quartz (silicon dioxide) (space group P3<sub>2</sub>21), K-C pair (K<sub>i</sub>–C<sub>Si</sub>)
functional: DFT-HSE06
E<sub>bind</sub> (> 0 is attractive) for Fermi level at the valence band maximum: 0.10 eV
E<sub>bind</sub> (> 0 is attractive) for Fermi level in the middle of the gap: 0.25 eV
E<sub>bind</sub> (> 0 is attractive) for neutral defects: 2.35 eV

hexagonal La2O3 (space group P-3m1), N on O's site next to a vacancy of La
functional: DFT-r2SCAN
remark: N_O–v_La(+4) may not be converged; N_O(+4) may not be converged; the host may rearrange around v_La(0)
E<sub>bind</sub> (> 0 is attractive) for (N<sub>O</sub>–V<sub>La</sub>)[+4] from N<sub>O</sub>[+4] + V<sub>La</sub>[0]: 5.05 eV

bixbyite In2O3 (space group Ia-3), W on In's site next to a vacancy of In
functional: PBE0
remark: the host may rearrange around W_In–v_In(+3)
E<sub>bind</sub> (> 0 is attractive) for (W<sub>In</sub>–V<sub>In</sub>)[+3] from W<sub>In</sub>[+3] + V<sub>In</sub>[0]: 1.30 eV

monoclinic hafnia, Sc-Mg pair (Sc<sub>Hf</sub>–Mg<sub>Hf</sub>)
functional: DFT-HSE06
remark: the host may rearrange around Mg_Hf–Sc_Hf(+2); the host may rearrange around Mg_Hf(+2); the host may rearrange around Sc_Hf(+1)
E<sub>bind</sub> (> 0 is attractive) for Fermi level at the host's own trapped hole's level: 0.63 eV

sinoite (disilicon dinitride oxide), B-B pair (B<sub>Si</sub>–B<sub>Si</sub>)
functional: DFT-r2SCAN
E<sub>bind</sub> (> 0 is attractive) for (B<sub>Si</sub>–B<sub>Si</sub>)[-1] from B<sub>Si</sub>[-1] + B<sub>Si</sub>[0]: 0.48 eV
E<sub>bind</sub> (> 0 is attractive) for (B<sub>Si</sub>–B<sub>Si</sub>)[-2] from B<sub>Si</sub>[-1] + B<sub>Si</sub>[-1]: -0.86 eV

gallium(III) nitride, Sc-P pair (Sc<sub>Ga</sub>–P<sub>N</sub>)
functional: DFT-HSE06
remark: P_N–Sc_Ga(+6) can rearrange into a lower defect; P_N–Sc_Ga(+6) may not be converged
E<sub>bind</sub> (> 0 is attractive) for (P<sub>N</sub>–Sc<sub>Ga</sub>)[+6] from P<sub>N</sub>[+1] + Sc<sub>Ga</sub>[0] + 5 h⁺: 0.23 eV

monoclinic IGZO (space group P2/m), vacancy-N pair (V<sub>Zn</sub>–N<sub>O</sub>), alloy with ordered site occupancy
functional: DFT-HSE06
remark: N_O–v_Zn(+2) can rearrange into a lower defect; the host may rearrange around N_O–v_Zn(+2); N_O–v_Zn can rearrange into a lower defect; N_O(+4) may not be converged
E<sub>bind</sub> (> 0 is attractive) for (N<sub>O</sub>–V<sub>Zn</sub>)[+2] from N<sub>O</sub>[+4] + V<sub>Zn</sub>[-2]: 4.58 eV

2H-molybdenum disulphide, W-F pair (W<sub>Mo</sub>–F<sub>S</sub>)
functional: DFT-r2SCAN
E<sub>bind</sub> (> 0 is attractive) for (F<sub>S</sub>–W<sub>Mo</sub>)[+1] from F<sub>S</sub>[+1] + W<sub>Mo</sub>[0]: -0.06 eV
E<sub>bind</sub> (> 0 is attractive) for (F<sub>S</sub>–W<sub>Mo</sub>)[0] from F<sub>S</sub>[0] + W<sub>Mo</sub>[0]: -0.03 eV
E<sub>bind</sub> (> 0 is attractive) for (F<sub>S</sub>–W<sub>Mo</sub>)[-1] from F<sub>S</sub>[-1] + W<sub>Mo</sub>[0]: -0.04 eV

zinc-blende GaAs (space group F-43m), O on As's site next to a vacancy of As
functional: DFT-HSE06
remark: the host may rearrange around O_As–v_As(0); O_As–v_As can rearrange into a lower defect; v_As can rearrange into a lower defect
E<sub>bind</sub> (> 0 is attractive) for (O<sub>As</sub>–V<sub>As</sub>)[0] from O<sub>As</sub>[+1] + V<sub>As</sub>[-1]: 1.12 eV

beta-silicon nitride (space group P6<sub>3</sub>/m), H-Ge pair (H<sub>i</sub>–Ge<sub>Si</sub>)
functional: DFT-HSE06
E<sub>bind</sub> (> 0 is attractive) for Fermi level at the valence band maximum: 0.06 eV
E<sub>bind</sub> (> 0 is attractive) for Fermi level in the middle of the gap: 0.06 eV
E<sub>bind</sub> (> 0 is attractive) for neutral defects: 0.33 eV

rutile stannic oxide (space group P4<sub>2</sub>/mnm), Zn-Nb pair (Zn<sub>Sn</sub>–Nb<sub>Sn</sub>)
functional: DFT-HSE06
remark: the host may rearrange around Zn_Sn(+2)
E<sub>bind</sub> (> 0 is attractive) for Fermi level at the valence band maximum: 0.06 eV

alpha-aluminum oxide (space group R-3c), Ti-Ca pair (Ti<sub>Al</sub>–Ca<sub>Al</sub>)
functional: DFT-HSE06
E<sub>bind</sub> (> 0 is attractive) for Fermi level at the valence band maximum: -0.21 eV
E<sub>bind</sub> (> 0 is attractive) for Fermi level in the middle of the gap: 0.68 eV
E<sub>bind</sub> (> 0 is attractive) for Fermi level at the conduction band minimum: -0.35 eV
E<sub>bind</sub> (> 0 is attractive) for neutral defects: 3.76 eV

zinc(II) selenide, N-Li pair (N<sub>Se</sub>–Li<sub>Zn</sub>)
functional: DFT-HSE06
E<sub>bind</sub> (> 0 is attractive) for (Li<sub>Zn</sub>–N<sub>Se</sub>)[-1] from Li<sub>Zn</sub>[-1] + N<sub>Se</sub>[-1] + h⁺: 0.38 eV
E<sub>bind</sub> (> 0 is attractive) for (Li<sub>Zn</sub>–N<sub>Se</sub>)[-2] from Li<sub>Zn</sub>[-1] + N<sub>Se</sub>[-1]: -0.62 eV

zircon-type hafnium orthosilicate, vacancy-Si pair (V<sub>Hf</sub>–Si<sub>Hf</sub>)
functional: DFT-r2SCAN
remark: the host may rearrange around Si_Hf–v_Hf(+3); the host may rearrange around v_Hf(+2)
E<sub>bind</sub> (> 0 is attractive) for (Si<sub>Hf</sub>–V<sub>Hf</sub>)[+3] from Si<sub>Hf</sub>[+1] + V<sub>Hf</sub>[+2]: 1.92 eV

gallium(III) phosphide, S-N pair (S<sub>P</sub>–N<sub>P</sub>)
functional: DFT-HSE06
E<sub>bind</sub> (> 0 is attractive) for (N<sub>P</sub>–S<sub>P</sub>)[+1] from N<sub>P</sub>[0] + S<sub>P</sub>[+1]: 0.02 eV

β-Ga2O3 (space group C2/m), N on O's site next to a vacancy of Ga
functional: DFT-HSE06
remark: N_O–v_Ga can rearrange into a lower defect; v_Ga(+2) can rearrange into a lower defect; the host may rearrange around v_Ga(+2); v_Ga can rearrange into a lower defect
E<sub>bind</sub> (> 0 is attractive) for Fermi level at the host's own trapped hole's level: 5.90 eV

4H-silicon carbide (space group P6<sub>3</sub>mc), C-Al pair (C<sub>i</sub>–Al<sub>Si</sub>)
functional: DFT-HSE06
E<sub>bind</sub> (> 0 is attractive) for (Al<sub>Si</sub>–C<sub>i</sub>)[+3] from Al<sub>Si</sub>[0] + C<sub>i</sub>[+2] + h⁺: 1.49 eV
E<sub>bind</sub> (> 0 is attractive) for (Al<sub>Si</sub>–C<sub>i</sub>)[+1] from Al<sub>Si</sub>[-1] + C<sub>i</sub>[+2]: 1.39 eV
E<sub>bind</sub> (> 0 is attractive) for (Al<sub>Si</sub>–C<sub>i</sub>)[0] from Al<sub>Si</sub>[-1] + C<sub>i</sub>[+1]: 0.88 eV
E<sub>bind</sub> (> 0 is attractive) for (Al<sub>Si</sub>–C<sub>i</sub>)[-1] from Al<sub>Si</sub>[-1] + C<sub>i</sub>[0]: 0.41 eV
E<sub>bind</sub> (> 0 is attractive) for (Al<sub>Si</sub>–C<sub>i</sub>)[-2] from Al<sub>Si</sub>[-1] + C<sub>i</sub>[-1]: -0.17 eV

zinc(II) oxide, S-In pair (S<sub>O</sub>–In<sub>Zn</sub>)
functional: DFT-HSE06
E<sub>bind</sub> (> 0 is attractive) for (In<sub>Zn</sub>–S<sub>O</sub>)[+1] from In<sub>Zn</sub>[+1] + S<sub>O</sub>[0]: -0.10 eV

rutile TiO2 (space group P42/mnm), Nb on Ti's site next to a vacancy of O
functional: DFT-HSE06
remark: sensitive to the host's soft mode
E<sub>bind</sub> (> 0 is attractive) for (Nb<sub>Ti</sub>–V<sub>O</sub>)[0] from Nb<sub>Ti</sub>[0] + V<sub>O</sub>[0]: -0.31 eV

cuprite copper(I) oxide, H-N pair (H<sub>i</sub>–N<sub>O</sub>)
functional: DFT-r2SCAN
E<sub>bind</sub> (> 0 is attractive) for (N<sub>O</sub>–H<sub>i</sub>)[0] from N<sub>O</sub>[-1] + H<sub>i</sub>[+1]: 1.22 eV

HZO (space group Pc), Y-Ga pair (Y<sub>Zr</sub>–Ga<sub>Hf</sub>), alloy with ordered site occupancy
functional: DFT-r2SCAN
remark: Ga_Hf–Y_Zr(-4) can rearrange into a lower defect; some electrons of Ga_Hf–Y_Zr(-4) may be the host's own; the host may rearrange around Ga_Hf–Y_Zr(-4); some electrons of Ga_Hf(-3) may be the host's own; the host may rearrange around Ga_Hf(-3)
E<sub>bind</sub> (> 0 is attractive) for (Ga<sub>Hf</sub>–Y<sub>Zr</sub>)[-4] from Ga<sub>Hf</sub>[-3] + Y<sub>Zr</sub>[-1]: -0.37 eV

aluminum nitride, Si-Hf pair (Si<sub>Al</sub>–Hf<sub>Al</sub>)
functional: DFT-HSE06
remark: the host may rearrange around Hf_Al–Si_Al(-2)
E<sub>bind</sub> (> 0 is attractive) for (Hf<sub>Al</sub>–Si<sub>Al</sub>)[-2] from Hf<sub>Al</sub>[-1] + Si<sub>Al</sub>[-1]: 1.66 eV

alpha-calcium fluoride, vacancy-vacancy pair (V<sub>Ca</sub>–V<sub>Ca</sub>)
functional: PBE0
remark: the host may rearrange around v_Ca–v_Ca(0); the host may rearrange around v_Ca(0)
E<sub>bind</sub> (> 0 is attractive) for (V<sub>Ca</sub>–V<sub>Ca</sub>)[0] from V<sub>Ca</sub>[0] + V<sub>Ca</sub>[0]: 1.32 eV

2H-WSe2 (space group P63/mmc), vacancy of Se next to a vacancy of W
functional: DFT-HSE06
E<sub>bind</sub> (> 0 is attractive) for Fermi level at the valence band maximum: 2.21 eV
E<sub>bind</sub> (> 0 is attractive) for neutral defects: 2.21 eV

silicon, Cl-C pair (Cl<sub>i</sub>–C<sub>Si</sub>)
functional: DFT-HSE06
E<sub>bind</sub> (> 0 is attractive) for Fermi level at the valence band maximum: 0.40 eV
E<sub>bind</sub> (> 0 is attractive) for Fermi level in the middle of the gap: 0.40 eV
E<sub>bind</sub> (> 0 is attractive) for Fermi level at the conduction band minimum: 0.56 eV

wurtzite beryllia (space group P6<sub>3</sub>mc), F-F pair (F<sub>O</sub>–F<sub>O</sub>)
functional: DFT-HSE06
remark: F_O–F_O(-4) may not be converged; the host may rearrange around F_O–F_O(-4); some electrons of F_O(-3) may be the host's own
E<sub>bind</sub> (> 0 is attractive) for Fermi level at the conduction band minimum: -0.12 eV

monoclinic zirconium dioxide (space group P2<sub>1</sub>/c), Si-Cl pair (Si<sub>Zr</sub>–Cl<sub>O</sub>)
functional: DFT-r2SCAN
remark: some electrons of Si_Zr(-2) may be the host's own
E<sub>bind</sub> (> 0 is attractive) for (Cl<sub>O</sub>–Si<sub>Zr</sub>)[-1] from Cl<sub>O</sub>[+1] + Si<sub>Zr</sub>[-2]: 1.44 eV

indium(III) phosphide, vacancy-S pair (V<sub>In</sub>–S<sub>P</sub>)
functional: DFT-r2SCAN
remark: S_P–v_In can rearrange into a lower defect; v_In can rearrange into a lower defect
E<sub>bind</sub> (> 0 is attractive) for (S<sub>P</sub>–V<sub>In</sub>)[0] from S<sub>P</sub>[+1] + V<sub>In</sub>[-1]: 0.90 eV
E<sub>bind</sub> (> 0 is attractive) for (S<sub>P</sub>–V<sub>In</sub>)[-1] from S<sub>P</sub>[+1] + V<sub>In</sub>[-2]: 1.13 eV
E<sub>bind</sub> (> 0 is attractive) for (S<sub>P</sub>–V<sub>In</sub>)[-2] from S<sub>P</sub>[+1] + V<sub>In</sub>[-3]: 1.35 eV

magnesia, vacancy-N pair (V<sub>Mg</sub>–N<sub>O</sub>)
functional: DFT-HSE06
remark: N_O–v_Mg(+3) can rearrange into a lower defect; N_O–v_Mg can rearrange into a lower defect
E<sub>bind</sub> (> 0 is attractive) for (N<sub>O</sub>–V<sub>Mg</sub>)[+3] from N<sub>O</sub>[+3] + V<sub>Mg</sub>[0]: 5.13 eV

BN (space group F-43m), Si on B's site next to a vacancy of N
functional: DFT-r2SCAN
remark: v_N can rearrange into a lower defect
E<sub>bind</sub> (> 0 is attractive) for (Si<sub>B</sub>–V<sub>N</sub>)[+2] from Si<sub>B</sub>[+1] + V<sub>N</sub>[+1]: 0.52 eV
E<sub>bind</sub> (> 0 is attractive) for (Si<sub>B</sub>–V<sub>N</sub>)[+1] from Si<sub>B</sub>[+1] + V<sub>N</sub>[0]: 2.54 eV
E<sub>bind</sub> (> 0 is attractive) for (Si<sub>B</sub>–V<sub>N</sub>)[0] from Si<sub>B</sub>[+1] + V<sub>N</sub>[-1]: 4.48 eV
E<sub>bind</sub> (> 0 is attractive) for (Si<sub>B</sub>–V<sub>N</sub>)[-1] from Si<sub>B</sub>[0] + V<sub>N</sub>[-1]: 6.14 eV
E<sub>bind</sub> (> 0 is attractive) for (Si<sub>B</sub>–V<sub>N</sub>)[-2] from Si<sub>B</sub>[-1] + V<sub>N</sub>[-1]: 7.24 eV

zinc-blende CdTe (space group F-43m), P on Te's site next to a vacancy of Cd
functional: DFT-HSE06
remark: P_Te–v_Cd(+3) can rearrange into a lower defect; P_Te–v_Cd can rearrange into a lower defect; the host may rearrange around P_Te(+1)
E<sub>bind</sub> (> 0 is attractive) for Fermi level at the valence band maximum: 2.12 eV

cubic scandia (space group Ia-3), N-Al pair (N<sub>O</sub>–Al<sub>Sc</sub>)
functional: DFT-HSE06
remark: the host may rearrange around Al_Sc–N_O(+3)
E<sub>bind</sub> (> 0 is attractive) for (Al<sub>Sc</sub>–N<sub>O</sub>)[+3] from Al<sub>Sc</sub>[0] + N<sub>O</sub>[+3]: 0.96 eV